With hybrid DFT (HSE06), we obtain for BiFeO4 (I41md) a HSE06-calculated average altermagnetic (AM) splitting of opposite-spin bands of 0.126 eV.